{"compound": "monoclinic InCuTeS", "space_group": "No. 9", "method": "r2SCAN+rVV10", "largest phonon frequency in the Brillouin zone [cm^-1]": 316, "highest LO phonon frequency at Γ [cm^-1]": 316, "DOS-weighted average phonon frequency ω_av [cm^-1]": 153, "first-moment Debye temperature [K]": 293, "width of the widest forbidden frequency range between phonon bands [cm^-1]": 83, "zero-point vibrational energy (ZPVE) [meV/atom]": 28.4}
{"compound": "HoRh", "space_group": "Pm-3m", "method": "r2SCAN", "CIE L*": 73, "b* (CIELAB color)": 15, "C* value in CIELAB color space": 17}
{"compound": "monoclinic C14H6Br2S4", "space_group": "No. 14", "method": "r2SCAN+rVV10", "minimum C–H interatomic distance [Å]": 1.08, "NN C–C separation [Å]": 1.37, "minimum C–S interatomic distance [Å]": 1.71, "minimum C–Br interatomic distance [Å]": 1.88}
{"compound": "a-Ta-Au-Ti (35 at.% Au and 9 at.% Ti, balance Ta)", "method": "r2SCAN", "remark": "a learned potential made the glass; some cells are partly ordered", "volumetric mass density [g/cc]": 16.0}